First-principles data

YLu in P-6m2 (3:3 superlattice) was studied in r2SCAN meta-GGA, where its enthalpy of formation equals 0.01 eV/atom. V(SO4)F3 in Pbcn was studied in r²SCAN+rVV10, where its enthalpy of formation equals -2.04 eV/atom. Within r2SCAN meta-GGA, Sr2Fe2OSe2F2 in I4/mmm is found to have an enthalpy of formation of -2.33 eV/atom. Within TM, Ru2CoNiAl4 in I4/mmm (remark: doubtful: it includes the strain energy of another functional's geometry) is found to have an enthalpy of formation of -0.64 eV/atom. Y11AuGa20O48 in C2 was studied in r²SCANh, where its enthalpy of formation equals -2.70 eV/atom. Be3Hg5S6Se2 in P3m1 was studied in r²SCAN+rVV10+SOC, where its enthalpy of formation equals -0.49 eV/atom. Hf3NbAg4Ge8 in I4mm was studied in HSE06 hybrid DFT (remark: doubtful: it includes the strain energy of another functional's geometry), where its enthalpy of formation equals -0.28 eV/atom. Fe3SnGe in R-3m was studied in r2SCAN meta-GGA, where its enthalpy of formation equals 0.01 eV/atom.